DFT results

| crystal | symmetry | functional | ratio of absorption cross-section to particle volume for a small sphere suspended in water at wavelengths of 400 to 700 nm [μm²/μm³] | ratio of absorption cross-section to particle volume for a small sphere suspended in water at wavelengths of 700 to 1350 nm [μm²/μm³] |
|---|---|---|---|---|
| BaCd2F7 | I4/mmm | r2SCAN | 2.3 | 14 |
| Ca3Mg2 | Fdd2 | r2SCAN | 55 | 3.1 |
| Sr2Cu7Al12 | #147 | r2SCAN | 12 | 3.9 |
| Ca2Cu4AuAs3 | #115 | r2SCAN | 18 | 7.3 |
| La3Y2Ir2 | #12 | r2SCAN | 19 | 5.4 |
| Ta3Al2N | #213 | r2SCAN | 13 | 5.0 |
| MoZn3 | #194 | r2SCAN | 11 | 4.8 |
| MnFe7 | #139 | r2SCAN | 16 | 7.4 |
| NiSbF | #59 | r2SCAN | 19 | 7.0 |
| AgZn6Ga12 | #148 | r2SCAN | 6.1 | 1.6 |